First-principles data

vdW-DF-cx gives GeS2 (P21/c, No. 14) (remark: doubtful: it includes the strain energy of another functional's geometry) a formation energy of -0.38 eV atom⁻¹. Experimentally, GeS2 (phase not stated) has a formation enthalpy of -125.4 kJ/mol (298 K).

rMS-RPBEl predicts that Al2AsSb (P4/nmm, No. 129) has a formation energy of 0.03 eV atom⁻¹.

AM05 predicts that marcasite-type OsAs2 has a formation energy of -0.23 eV atom⁻¹.

r2SCAN+rVV10 gives Sc2PCl2 (P-3m1) a formation energy of -2.16 eV atom⁻¹.

r²SCAN gives Ba6CeO8 (Fm-3m) a formation energy of -2.97 eV atom⁻¹.

r2SCAN+rVV10 gives Mg2Cd3S5 (Cmc21, No. 36) a formation energy of -1.13 eV atom⁻¹.

rMS-RPBEl predicts that Na3Mn2SbO6 (C2/m, No. 12) (remark: doubtful: it includes the strain energy of another functional's geometry) has a formation energy of -1.54 eV atom⁻¹.

r²SCAN predicts that Ca2Mg3Ag (P63/mmc, No. 194) has a formation energy of -0.18 eV atom⁻¹.